Crystal	Space group	Functional	Result
VS3	#11	r²SCAN+D4	barrier to sliding 1.46 meV/Å²; barrier to sliding, at the harder gap if there are two 1.46 meV/Å²
IO3	#2	r²SCAN+D4	barrier to sliding 6.18 meV/Å²; barrier to sliding, at the harder gap if there are two 6.18 meV/Å²
AgSb2Te4	#166	r²SCAN+D4	barrier to sliding 1.57 meV/Å²
LiPt2Bi4	#166	optB86b-vdW	barrier to sliding 13.29 meV/Å²; barrier to sliding, at the harder gap if there are two 13.29 meV/Å²